1. NOCl in Pnma, No. 62: rVV10 unit-cell volume (Z = 4) 213.4 Å³